DFT results

half-Heusler PbNiTi by r²SCAN with spin–orbit coupling => r2SCAN gap with SOC 0.40 eV
YRhO3 (Pnma) by r²SCAN with spin–orbit coupling => r2SCAN gap with SOC 1.18 eV
GaNpO4(OH)2 (P-1) by r²SCAN with spin–orbit coupling => r2SCAN gap with SOC 1.06 eV
monoclinic PaAgNa2S4 (#10) by r²SCAN with spin–orbit coupling => r2SCAN gap with SOC 0.62 eV